Computed values

YRu2SiP (I4mm); DFT (r2SCAN); E_above_hull 0.0 meV/atom; cohesive energy (E_coh) 6.06 eV per atom; total density of states (TDOS) at EF 0.31 per eV per atom; unenhanced Sommerfeld coefficient γ 3.65 mJ/(mol K²); crystallographic density Dx 7.27 g/cm3
ErPdSi (Pmmn); DFT (r2SCAN); E_above_hull 0.0 meV/atom; total density of states (TDOS) at EF 0.28 per eV per atom; unenhanced Sommerfeld coefficient γ 2.01 mJ/(mol K²); crystallographic density Dx 9.17 g/cm3
Ru4Ir5Zn (P4/mmm); DFT (r2SCAN); E_above_hull 25 meV/atom; cohesive energy (E_coh) 6.29 eV per atom; total density of states (TDOS) at EF 0.80 per eV per atom; unenhanced Sommerfeld coefficient γ 18.9 mJ/(mol K²); crystallographic density Dx 17.13 g/cm3; formation energy with SOC -0.069 eV per atom
Nb2MoRu (P4/mmm); DFT (r2SCAN); E_above_hull 14 meV/atom; cohesive energy (E_coh) 6.47 eV per atom; total density of states (TDOS) at EF 0.36 per eV per atom; unenhanced Sommerfeld coefficient γ 3.44 mJ/(mol K²); crystallographic density Dx 9.79 g/cm3
Hf2FeRu (P4/mmm); DFT (r2SCAN); E_above_hull 34 meV/atom; cohesive energy (E_coh) 6.42 eV per atom; total density of states (TDOS) at EF 0.26 per eV per atom; unenhanced Sommerfeld coefficient γ 2.48 mJ/(mol K²); crystallographic density Dx 13.18 g/cm3; formation energy with SOC -0.505 eV per atom
SrCaLa2Te4 (P2/m); r2SCAN+rVV10; E_above_hull 46 meV/atom; cohesive energy (E_coh) 4.70 eV per atom; total density of states (TDOS) at EF 0.47 per eV per atom; unenhanced Sommerfeld coefficient γ 8.88 mJ/(mol K²); crystallographic density Dx 5.61 g/cm3; formation energy with SOC -1.859 eV per atom
V3WMo3 (P21/m); DFT (r2SCAN); E_above_hull 19 meV/atom; cohesive energy (E_coh) 5.66 eV per atom; total density of states (TDOS) at EF 0.57 per eV per atom; unenhanced Sommerfeld coefficient γ 9.38 mJ/(mol K²); crystallographic density Dx 10.16 g/cm3; formation energy with SOC -0.101 eV per atom
Ca4GeP (P4/mmm); DFT (r2SCAN); E_above_hull 23 meV/atom; cohesive energy (E_coh) 3.50 eV per atom; total density of states (TDOS) at EF 0.41 per eV per atom; unenhanced Sommerfeld coefficient γ 5.88 mJ/(mol K²); crystallographic density Dx 2.57 g/cm3
LaPd3Rh4O12 (Im-3); DFT (r2SCAN); E_above_hull 13 meV/atom; cohesive energy (E_coh) 4.79 eV per atom; total density of states (TDOS) at EF 0.50 per eV per atom; unenhanced Sommerfeld coefficient γ 23.6 mJ/(mol K²); crystallographic density Dx 8.13 g/cm3
ZrRhZn2 (Pmmn); DFT (r2SCAN); E_above_hull 36 meV/atom; cohesive energy (E_coh) 4.07 eV per atom; total density of states (TDOS) at EF 0.40 per eV per atom; unenhanced Sommerfeld coefficient γ 3.76 mJ/(mol K²); crystallographic density Dx 8.63 g/cm3
CsCaZnF6 (C2/m); DFT (r2SCAN); E_above_hull 41 meV/atom; cohesive energy (E_coh) 4.02 eV per atom; total density of states (TDOS) at EF 0.23 per eV per atom; unenhanced Sommerfeld coefficient γ 4.77 mJ/(mol K²); crystallographic density Dx 3.95 g/cm3
RhZn6 (Cmmm); DFT (r2SCAN); E_above_hull 40 meV/atom; cohesive energy (E_coh) 2.26 eV per atom; total density of states (TDOS) at EF 0.34 per eV per atom; unenhanced Sommerfeld coefficient γ 5.53 mJ/(mol K²); crystallographic density Dx 7.97 g/cm3
HoTiGe (P4/nmm); DFT (r2SCAN); E_above_hull 0.0 meV/atom; total density of states (TDOS) at EF 0.38 per eV per atom; unenhanced Sommerfeld coefficient γ 2.67 mJ/(mol K²); crystallographic density Dx 7.63 g/cm3; non-4f contribution to the total magnetic moment 0.49 μB per formula unit
Ni2PdGa (P4/mmm); DFT (r2SCAN); E_above_hull 85 meV/atom; cohesive energy (E_coh) 4.36 eV per atom; total density of states (TDOS) at EF 0.57 per eV per atom; unenhanced Sommerfeld coefficient γ 5.36 mJ/(mol K²); crystallographic density Dx 9.87 g/cm3
NdMn2Si2 (I4/mmm); DFT (r2SCAN); E_above_hull 0.0 meV/atom; total density of states (TDOS) at EF 0.63 per eV per atom; unenhanced Sommerfeld coefficient γ 7.45 mJ/(mol K²); crystallographic density Dx 5.80 g/cm3; non-4f contribution to the total magnetic moment 0.00 μB per formula unit
Sr4GaGe3 (Pmm2); DFT (r2SCAN); E_above_hull 9 meV/atom; cohesive energy (E_coh) 3.40 eV per atom; total density of states (TDOS) at EF 0.25 per eV per atom; unenhanced Sommerfeld coefficient γ 4.80 mJ/(mol K²); crystallographic density Dx 4.51 g/cm3
NbV2Sb (Ama2); DFT (r2SCAN); E_above_hull 48 meV/atom; cohesive energy (E_coh) 4.84 eV per atom; total density of states (TDOS) at EF 0.40 per eV per atom; unenhanced Sommerfeld coefficient γ 3.80 mJ/(mol K²); crystallographic density Dx 8.17 g/cm3; formation energy with SOC -0.257 eV per atom
NdPdScTe3 (P21/m); r2SCAN+rVV10 (remark: 4f levels left out); E_above_hull 0.0 meV/atom; total density of states (TDOS) at EF 0.06 per eV per atom; unenhanced Sommerfeld coefficient γ 0.90 mJ/(mol K²); crystallographic density Dx 7.09 g/cm3; formation energy with SOC -1.363 eV per atom
Co2Ni5Rh5 (C2/m); DFT (r2SCAN); E_above_hull 28 meV/atom; cohesive energy (E_coh) 4.97 eV per atom; total density of states (TDOS) at EF 0.91 per eV per atom; unenhanced Sommerfeld coefficient γ 25.7 mJ/(mol K²); crystallographic density Dx 10.51 g/cm3
zirconium silicon sulfide (ZrSiS) (P4/nmm); DFT (r2SCAN); E_above_hull 0.0 meV/atom; cohesive energy (E_coh) 5.79 eV per atom; total density of states (TDOS) at EF 0.12 per eV per atom; unenhanced Sommerfeld coefficient γ 0.84 mJ/(mol K²); crystallographic density Dx 4.90 g/cm3 [experimental value: density = 4.96 g/cm³ (tetragonal, calculated from X-ray cell)]
Mg3PtAu2 (P4/mmm); DFT (r2SCAN); E_above_hull 9 meV/atom; cohesive energy (E_coh) 3.64 eV per atom; total density of states (TDOS) at EF 0.29 per eV per atom; unenhanced Sommerfeld coefficient γ 4.08 mJ/(mol K²); crystallographic density Dx 10.89 g/cm3; formation energy with SOC -0.691 eV per atom
CaCoRuP2 (I-4m2); DFT (r2SCAN); E_above_hull 39 meV/atom; cohesive energy (E_coh) 4.88 eV per atom; total density of states (TDOS) at EF 0.37 per eV per atom; unenhanced Sommerfeld coefficient γ 4.40 mJ/(mol K²); crystallographic density Dx 5.45 g/cm3
Ba4Ca3 (I4/mmm); DFT (r2SCAN); E_above_hull 14 meV/atom; cohesive energy (E_coh) 2.04 eV per atom; total density of states (TDOS) at EF 0.74 per eV per atom; unenhanced Sommerfeld coefficient γ 12.25 mJ/(mol K²); crystallographic density Dx 2.80 g/cm3
Ti4Ta3 (P21/m); DFT (r2SCAN); E_above_hull 79 meV/atom; cohesive energy (E_coh) 6.01 eV per atom; total density of states (TDOS) at EF 1.17 per eV per atom; unenhanced Sommerfeld coefficient γ 19.25 mJ/(mol K²); crystallographic density Dx 9.86 g/cm3; formation energy with SOC 0.070 eV per atom